Computed values

Crystal	Symmetry	Theory	Eb (hydrogenic donor) [meV]	Donor Bohr radius [angstrom]	Total (electronic + ionic) dielectric constant ε0 for screening of a point charge
tetragonal GeN2Sr	I-42d, tetragonal	PBEsol	19.7	24.0	15.2